Calculated properties

Within r²SCAN with hybrid band edges, the a-In0.9Er0.1O1.5/1L WS2 interface (remark: a learned potential made the glass; this method failed its lab check; 4f levels left out) is found to have a conduction band offset (In0.9Er0.1O1.5 relative to WS2) of -0.679 eV and a valence band offset (hole barrier) of 1.299 eV.

NaFeCl14 in P1 was studied in HSE06 hybrid DFT, where its calculated VBM–CBM gap equals 1.61 eV.